First-principles data

Fe12Co3Ni (Pm-3m) by DFT-LDA → cell volume V (16 atoms) 169.2 Å³
LuZnGa3 (I4mm) by hybrid DFT (HSE06) → cell volume V 184.7 Å³, number of atoms in the cell 10
TaOsIr2 (Cmcm) by DFT (r2SCAN) → cell volume V (Z = 4) 237.3 Å³, volume per atom 14.83 Å³
Sc2ZrMoN4 (P2/c) by DFT (r2SCAN) → cell volume V 178.2 Å³, number of atoms in the cell 16
RbPbSnTe2Cl (Pmn21) by hybrid DFT (HSE06) → cell volume V 427.3 Å³, number of atoms in the cell 12
Al4Te2SeS (P3m1) by PBE+D3 → cell volume V 219.1 Å³, number of atoms in the cell 8
Pd2Cu (P63/mmc) by hybrid DFT (HSE06) → cell volume V (6 atoms) 84.46 Å³, volume per atom 14.08 Å³
Be2In2O5 (P-1) by DFT (r2SCAN) → cell volume V 207.4 Å³, number of formula units Z 2
LiAgB2S4 (I-4) by MACE-MPA-0 (machine-learned potential) → cell volume V (16 atoms) 247.8 Å³, volume per atom 15.49 Å³
InGeI2Br (Cm) by DFT-LDA → cell volume V 654.4 Å³, number of formula units Z 4, volume per atom 32.72 Å³
La2AgSi3 (P-6m2) by DFT-LDA → cell volume V (Z = 1) 128.6 Å³
GdNi2B2C (I4/mmm) by PET-OMat-S (machine-learned potential) → cell volume V 132.1 Å³, number of atoms in the cell 12, volume per atom 11.00 Å³